| formula | space group | system | method | maximum distance from W to its first-shell neighbors [angstrom] | (100) out-of-plane strain [%] |
|---|---|---|---|---|---|
| Ta3W2Mo | Cmmm | +0.5% biaxial strain in the (100) plane | r2SCAN meta-GGA | 2.812 | -0.669 |